| Crystal | Symmetry | Functional | Result |
|---|---|---|---|
| Be4CdS5 | I-4m2 | DFT-r2SCAN | lowest zone-centre optic mode frequency (negative when imaginary) 65.81 cm-1; linear CTE α_avg (300 K) 5.642 10⁻⁶/K; Grüneisen constant γ at 300 K 0.756; Cp at 300 K 195.3 J/(mol K); entropy at 298.15 K 199.9 J/(mol K) |
| tetragonal SnAg2MgS4 | I-4, No. 82 | DFT-r2SCAN | lowest zone-centre optic mode frequency (negative when imaginary) 31.08 cm-1; linear CTE α_avg (300 K) 4.720 10⁻⁶/K; Grüneisen constant γ at 300 K 0.508; Cp at 300 K 183.04 J/(mol K); entropy at 298.15 K 284.24 J/(mol K) |
| trigonal AgScTe2 | P-3m1, No. 164 | PET-OMAD-S (machine-learned potential) | lowest zone-centre optic mode frequency (negative when imaginary) 67.33 cm-1; linear CTE α_avg (300 K) 19.35 10⁻⁶/K; basal-plane linear expansion coefficient α⊥ at 300 K 7.153 10⁻⁶/K; linear thermal expansion coefficient parallel to the c axis at 300 K 43.75 10⁻⁶/K; Grüneisen constant γ at 300 K 2.092; Cp at 300 K 100.56 J/(mol K) |
| tetragonal Al2CuAgS4 | I-42m, No. 121 | DFT-PBEsol | lowest zone-centre optic mode frequency (negative when imaginary) 68.77 cm-1; linear CTE α_avg (300 K) 5.223 10⁻⁶/K; Grüneisen constant γ at 300 K 0.653; Cp at 300 K 175.36 J/(mol K); entropy at 298.15 K 231.84 J/(mol K) |